Calculated properties

N-type conduction in orthorhombic perovskite NaMgF3 was studied in HSE06 + spin-orbit coupling, where its Seebeck coefficient at 300 K (doping 1e+18 per cm³) equals -415 μV/K, its Seebeck coefficient at 300 K (doping 1e+19 per cm³) equals -224 μV/K and its Seebeck coefficient at 300 K (doping 1e+20 per cm³) equals -74 μV/K.

a-Si44Te37Ge19 was studied in r²SCAN+rVV10 (remark: a learned potential made the glass; this method failed its lab check; its conductivities tend to be low), where its Allen-Feldman thermal conductivity (100 K) equals 0.141 W/(m K), its Allen-Feldman thermal conductivity (150 K) equals 0.154 W/(m K), its Allen-Feldman thermal conductivity (200 K) equals 0.161 W/(m K), its Allen-Feldman thermal conductivity (250 K) equals 0.165 W/(m K), its Allen-Feldman thermal conductivity (400 K) equals 0.170 W/(m K) and its Allen-Feldman thermal conductivity (500 K) equals 0.171 W/(m K).

P-type transport in orthorhombic HgZnTe2 in Pmn21 was studied in HSE06 + spin-orbit coupling, where its Seebeck coefficient at 900 K (doping 1e+18 per cm³) equals 474 μV/K, its Seebeck coefficient at 900 K (doping 1e+19 per cm³) equals 368 μV/K, its Seebeck coefficient at 900 K (doping 1e+20 per cm³) equals 198 μV/K and its Seebeck coefficient at 900 K (doping 1e+21 per cm³) equals 74 μV/K.

orthorhombic Sc2ZrFeCu2Al3 in Amm2 was studied in DFT (r2SCAN), where its electrons per atom (filled shells, Sc 3d) equals 1.8, its band centre from the Fermi level (filled shells, Sc 3d) equals -1.70 eV, its electrons per atom (filled shells, Zr 4d) equals 3.2, its band centre from the Fermi level (filled shells, Zr 4d) equals -1.72 eV, its electrons per atom (filled shells, Fe 3d) equals 6.8 and its band centre from the Fermi level (filled shells, Fe 3d) equals -2.15 eV.

Within DFT (r2SCAN), orthorhombic La2CoCuGe4 in Amm2 is found to have a quadrupole coupling size (Cu) of 2.64 MHz and a highest NQR line (Cu) of 1.37 MHz.

Within hybrid DFT (HSE06), cubic Mg2Hg2SF6 in Fd-3m is found to have a calculated band gap of 4.32 eV.

Sc2TiRu5Si2 in P4/mbm was studied in DFT (r2SCAN), where its permittivity at 633 nm (ε1) equals 14 and its permittivity at 633 nm (ε2) equals 21.

P3121 BeF2 (10-10) on a Cmc21 Si2N2O (010) substrate was studied in r²SCAN+rVV10, where its work of separation equals 2.47 J/m², its shortest distance across equals 1.63 Å and its interface dipole equals 1.94 eV.

Within DFT (r2SCAN), Co66Hf16Nb11Ta7 metallic glass (remark: a learned potential made the glass; some cells are partly ordered) is found to have a density of 11.0 g/cm³.

Within DFT (r2SCAN), cubic Cs2NaPrF6 in Fm-3m (remark: 4f levels left out) is found to have an energy above hull of 23 meV/atom and a density of 4.61 g/cm³.

tetragonal CaFe2P2 in I4/mmm was studied in DFT (r2SCAN) (remark: With all its spins parallel, the crystal lies 62 meV per spin above this order in r2SCAN, which is far less than in the model. So its spins don't follow the model, and none of these values can be relied on), where its mean spins with what they induce (Fe) equals 2.21 μB.

ilmenite-type NiMnO3 (T = 600 K) was studied in r²SCAN+U, where its frequency below which heat is carried in 100 nm grains (50%) equals 124 cm-1 and its frequency below which heat is carried in 100 nm grains (90%) equals 258 cm-1.

Within DFT (r2SCAN), orthorhombic BaPd5P2 in Immm is found to have an energy of formation of -0.71 eV per atom.

Within r²SCAN+U+rVV10, orthorhombic CsFeI4 in Ccce is found to have an energy above hull of 70 meV/atom, a density of 3.94 g/cm³ and a formation energy with spin-orbit coupling of -0.764 eV/atom.

Within DFT (r2SCAN), cubic AgPd2O4 in Fd-3m is found to have an energy of formation of -0.40 eV per atom.

Within r²SCAN+rVV10, ScSbTe3 in Pnma (at 600 K) is found to have a median free path (heat carriers) of 6.2 nm, a median speed (heat carriers) of 1.3 km/s and a median lifetime (heat carriers) of 5.3 ps.